Simulation summary

r2SCAN+U run on Bi₂Co₂O₇ (Fd3̄m) finished: real relative permittivity (n² − k²) at 633 nm = 1.1, imaginary permittivity ε″ at 633 nm = 8.9
r2SCAN with spin-orbit coupling run on BeTe₄Zn₃ (I4̄2m) finished: r2SCAN valence-band split-off energy = 0.881 eV, valence-band-edge spin splitting calculated with r²SCAN = 0.000 meV, r2SCAN k-linear spin-splitting coefficient at the VBM = 0.01 eV Å, Rashba-like share of the spin pattern at the top of the valence band (r2SCAN meta-GGA) = 0.00 %, spin splitting at the bottom of the conduction band with the r2SCAN meta-GGA = 8 meV
DFT (r2SCAN) run on BaO₆RhSi (P312) finished: maximum atom-resolved spin moment = 1.223 μB
revTPSS run on O₄SiSn (P4̄2₁m) finished: calculated smallest direct gap = 1.941 eV
DFT (r2SCAN) run on AgCa₂F₈Zn (P1̄) finished: me* = 16.00 m₀
DFT (r2SCAN) run on AsGd₄Se₃ (I4/mmm) finished: incompressibility = 79 GPa
DFT (r2SCAN) run on CaHfO₆W (P3̄1c), at 300 kelvin finished: median mean free path of heat carriers = 27 nm, median group velocity of heat-carrying phonons = 2.4 km/s, median relaxation time τ of the heat carriers = 9.8 ps
DFT (r2SCAN) run on La2Pt3Ge (Fmmm) finished: La 5d projected DOS at the Fermi level (states/eV per La atom) = 0.33, La 4f projected DOS at the Fermi level (states/eV per La atom) = 0.052, Pt 5d projected DOS at the Fermi level (states/eV per Pt atom) = 0.17, Ge 4s projected DOS at the Fermi level (states/eV per Ge atom) = 0.016, Ge 4p projected DOS at the Fermi level (states/eV per Ge atom) = 0.56
r2SCAN with spin–orbit coupling run on CeH₂CP₂O₆ (C2/m) finished: spin-splitting energy ΔE (VB) = 0.00 meV, valence-band spin-splitting strength αv = 0.00 eV Å, conduction-band spin splitting = 0.00 meV, SOC-induced spin-splitting parameter α (conduction band) = 0.00 eV Å
r2SCAN+rVV10 run on I₃K₂Tl (Immm) finished: energy separation between the two highest valence bands = 0.76 eV
r2SCAN+U run on Cu₂GaNdO₇Sr₂ (Ima2) finished: volume per atom = 13 Å³/atom
DFT (r2SCAN) run on CrMn₂SSe₃ (Cm) (remark: metallic, and in good metals electrons carry most of the heat) finished: ratio of bulk to shear moduli (K/G) = 2.00, longitudinal sound velocity vL = 4.32 km/s, vt = 2.37 km/s, average sound velocity = 2.64 km/s, θD = 291 K, theoretical minimum κL = 0.69 W/(m·K)